Q: What does DFT-r2SCAN give for LaAg in #221?
A: The volume of the conventional unit cell is 55.65 Å³, the number of formula units Z is 1 and the volume per atom is 27.83 Å³.

Q: What does PET-OMat-S (machine-learned potential) give for Li2PbGeSeS3 in #8?
A: The volume of the unit cell (16 atoms) is 356.1 Å³ and the volume per atom is 22.26 Å³.

Task: estimate the RPBE result for orthorhombic Fe7C3 in #62.
Answer: unit-cell volume (Z = 4) 372.0 Å³

Q: What does MACE-MPA-0 (machine-learned potential) give for Y7CoIrTe2 in #8?
A: The conventional cell volume (22 atoms) is 587.5 Å³.

Q: What does DFT-PBEsol give for InAl4PAs4 in #44?
A: The unit-cell volume is 467.1 Å³ and the number of formula units Z is 2.

Q: What does DFT-PBE give for Au in Fm-3m?
A: The conventional cell volume is 72.66 Å³, the number of atoms in the cell is 4 and the volume per atom is 18.17 Å³.

Task: estimate the SCAN+rVV10 result for Ti2MoS5Se in #8.
Answer: conventional cell volume (18 atoms) 344.3 Å³

Task: estimate the r²SCANh result for AlB2-type ScB2 in P6/mmm.
Answer: volume of the conventional unit cell (3 atoms) 30.06 Å³

Q: What does DFT-r2SCAN give for TiHf2SiO8 in #6?
A: The unit-cell volume is 128.9 Å³ and the number of atoms in the cell is 12.

Task: estimate the HSE06+D3(BJ) result for La2O2BrI in #99.
Answer: unit cell volume 134.5 Å³ and number of formula units Z 1

Q: What does DFT-PBE give for C15 CaPt2 in Fd-3m?
A: The unit-cell volume is 458.6 Å³, the number of formula units Z is 8 and the volume per atom is 19.11 Å³.

Task: estimate the DFT-PBEsol result for MgLu2Zn in #225.
Answer: conventional cell volume 355.1 Å³ and number of atoms in the cell 16

Q: What does DFT-r2SCAN give for Sc2B3C3 in #193?
A: The volume of the unit cell (16 atoms) is 151.2 Å³.

Q: What does DFT-PBE give for PrMnCo in #46?
A: The volume of the unit cell is 190.7 Å³ and the number of atoms in the cell is 12.

Q: What does DFT-r2SCAN give for Tl2Mg(CO3)2 in #166?
A: The cell volume (hexagonal axes, Z = 3) is 466.9 Å³.

Task: estimate the OFR2 result for La2PbSnO6 in R3.
Answer: conventional cell volume (hexagonal axes, Z = 3) 479.5 Å³

Q: What does BEEF-vdW give for Na2O in Fm-3m?
A: The unit-cell volume is 177.5 Å³ and the number of formula units Z is 4.

Task: estimate the DFT-r2SCAN result for Ni2RhSn in C2/m.
Answer: cell volume V 217.1 Å³ and number of atoms in the cell 16

Task: estimate the DFT-r2SCAN result for Ta3V in C2/m.
Answer: volume of the unit cell 2195 Å³, number of atoms in the cell 128 and volume per atom 17.15 Å³

Task: estimate the DFT-PBEsol result for Np in P4/nmm.
Answer: conventional cell volume (4 atoms) 70.71 Å³

Q: What does DFT-r2SCAN give for cadmium indium selenide in #121?
A: The unit-cell volume is 408.4 Å³, the number of formula units Z is 2 and the volume per atom is 29.17 Å³.

Q: What does rSCAN give for rock-salt GeS in Fm-3m?
A: The unit cell volume is 155.8 Å³ and the number of atoms in the cell is 8.

Task: estimate the DFT-r2SCAN result for Li2Ta7C6N2 in #164.
Answer: cell volume V 179.5 Å³ and number of formula units Z 1

Task: estimate the PBEsol0 result for CuInAl3GaS8 in #160.
Answer: unit-cell volume (hexagonal axes, Z = 3) 762.6 Å³